Ag3CrBr2Cl6 in C2/m, no. 12
functional: r2SCAN+U
minimum Cr–Cl interatomic distance: 2.33 Å
minimum Ag–Cl interatomic distance: 2.59 Å
minimum Ag–Br interatomic distance: 2.64 Å

Li2CeHgSe4 in P2/m
functional: DFT-r2SCAN
minimum Li–Se interatomic distance: 2.67 Å
minimum Hg–Se interatomic distance: 2.80 Å
minimum Ce–Se interatomic distance: 2.86 Å

WPt6Cu in P4/mmm, no. 123
functional: DFT-r2SCAN
Pt–Pt nearest-neighbor distance: 2.74 Å
minimum W–Pt interatomic distance: 2.74 Å
minimum Pt–Cu interatomic distance: 2.76 Å

LaPtAuAl5 in Imm2, no. 44
functional: DFT-r2SCAN
minimum Pt–Al interatomic distance: 2.40 Å
minimum Au–Al interatomic distance: 2.46 Å
minimum La–Au interatomic distance: 3.29 Å